RbPN2 in Fd-3m by hybrid DFT (HSE06) => calculated lowest direct bandgap 4.33 eV
double perovskite Sr₂CaUO₆ by hybrid DFT (HSE06) => calculated lowest direct bandgap 4.17 eV
monoclinic RhVO₄ in #4 by DFT (r2SCAN) => calculated lowest direct bandgap 0.62 eV
CsCrO3F in Cc by DFT (r2SCAN) => calculated lowest direct bandgap 3.18 eV
tetragonal RbTe₂O₄Cl in #123 by hybrid DFT (HSE06) => calculated lowest direct bandgap 2.51 eV
triclinic Ca(HSeO₃)₂·H₂O in #2 by hybrid DFT (HSE06) => calculated lowest direct bandgap 5.88 eV
orthorhombic LiPbBr₃ in #62 by hybrid DFT (HSE06) => calculated lowest direct bandgap 4.04 eV
monoclinic ordered K₀.₅Na₀.₅RhO₂ in #10 by hybrid DFT (HSE06) => calculated lowest direct bandgap 2.86 eV
trigonal Nb₃TeCl₇ in #164 by hybrid DFT (HSE06) => calculated lowest direct bandgap 1.57 eV
rhombohedral CaLu₂HfO₆ in #146 by hybrid DFT (HSE06) => calculated lowest direct bandgap 6.27 eV, theoretical density 8.17 g/cm^3
PbCl2-type BaBrCl in Pnma by hybrid DFT (HSE06) => calculated lowest direct bandgap 5.65 eV, theoretical density 4.41 g/cm^3, energy relative to competing phases -8 meV atom⁻¹ [observed: BaBrCl (Pnma): density = 4.5 g/cm³ (Eu-doped)]
YBO3 in Pnma by hybrid DFT (HSE06) => calculated lowest direct bandgap 6.54 eV